Compound, Space group, Functional, Unit cell volume [Å³], Number of formula units Z
SrCa3Zn2W2O12, P1, LDA, 229.6, 1